Computed values

At the DFT (r2SCAN) level, orthorhombic AgBa3IO7 [Cmcm] shows a net magnetization of 0.00 Bohr magnetons per atom.

At the DFT (r2SCAN) level, a (010) slab of orthorhombic CrIr5 [Cmmm] (slab thickness = 17.0 Å) shows a net magnetization of 0.21 Bohr magnetons per atom.

According to r²SCAN+rVV10, monoclinic O7Ta2W [C2/c] (remark: the magnetic order is undecided) has a net magnetization of 0.20 Bohr magnetons per atom.

At the r²SCAN+rVV10 level, trigonal BaNpS6U [P-31c] shows a net magnetization of 0.00 Bohr magnetons per atom.

According to r²SCAN+rVV10, rhombohedral KSe2Yb [R-3m] has a net magnetization of 0.00 Bohr magnetons per atom.

At the MS2 level, C15 ZrZn2 [Fd-3m] shows a net magnetization of 0.33 Bohr magnetons per atom. Measurements on ZrZn2 (Fd-3m) find a saturation moment per atom of 0.04 μB (ground state).

At the mBEEF level, tetragonal FeHf5Zn4 [P4/mmm] shows a net magnetization of 0.04 Bohr magnetons per atom.

At the r²SCAN+rVV10 level, monoclinic IrNiSr6 [C2/m] shows a net magnetization of 0.01 Bohr magnetons per atom.

According to r²SCAN+rVV10, rhombohedral CuK2S8U3 [R3m] has a net magnetization of 0.36 Bohr magnetons per atom.

According to DFT (r2SCAN), triclinic InSi2SrTi [P-1] has a net magnetization of 0.00 Bohr magnetons per atom.

At the DFT (r2SCAN) level, K6Ta3Nb3O12(BO3)4 [Pmc21] shows a net magnetization of 0.00 Bohr magnetons per atom.

According to DFT (r2SCAN), rhombohedral Na4O6 [R3c] (remark: the magnetic order is undecided) has a net magnetization of 0.10 Bohr magnetons per atom.

At the DFT (r2SCAN) level, pseudobrookite-type Ga2O5Ti shows a net magnetization of 0.00 Bohr magnetons per atom.

At the DFT (r2SCAN) level, tetragonal AlGeMn4Rh2 [I4mm] shows a net magnetization of 0.22 Bohr magnetons per atom.

At the BLYP level, tetragonal Cd3FeIr2 [P4/mmm] (using the FeIr2Al3 cell parameters) shows a net magnetization of 0.40 Bohr magnetons per atom.

At the DFT (r2SCAN) level, monoclinic Cr5S8 [C2/m] shows a net magnetization of 0.62 Bohr magnetons per atom.

According to DFT (r2SCAN), rhombohedral O6RhY3 [R-3] has a net magnetization of 0.00 Bohr magnetons per atom.

At the DFT (r2SCAN) level, tetragonal CuFeZn6 [P4/mmm] shows a net magnetization of 0.00 Bohr magnetons per atom.

According to DFT (r2SCAN), monoclinic Au6MnPt2 [C2/m] has a net magnetization of 0.00 Bohr magnetons per atom.

According to DFT (r2SCAN), orthorhombic N3TaZr [C2221] has a net magnetization of 0.00 Bohr magnetons per atom.

At the r²SCAN+rVV10 level, rhombohedral CaF6Si [R-3] shows a net magnetization of 0.00 Bohr magnetons per atom.

According to r²SCAN+U, orthorhombic Fe3MnO5 [Cmcm] has a net magnetization of 0.00 Bohr magnetons per atom.

At the DFT (r2SCAN) level, tetragonal CoCuTi4 [P4/mmm] shows a net magnetization of 0.11 Bohr magnetons per atom.

At the DFT (r2SCAN) level, triclinic F9Ge2Ti [P-1] shows a net magnetization of 0.00 Bohr magnetons per atom.